[r²SCAN+rVV10 with HSE06 band edges] 1L-lead(II) oxide/1L-tungsten disulfide (remark: this method failed a lab check: barrier for holes): hole barrier from the lower sheet into the upper = -0.351 eV
[r²SCAN+rVV10 with HSE06 band edges] ZrNI on MgAl2Se4 (remark: this method failed a lab check: barrier for holes): hole barrier from the lower sheet into the upper = -0.00975 eV
[r²SCAN+rVV10 with HSE06 band edges] 1L-W0.25Mo0.75S2/1L-WTeSe (remark: this method failed a lab check: barrier for holes): hole barrier from the lower sheet into the upper = 0.752 eV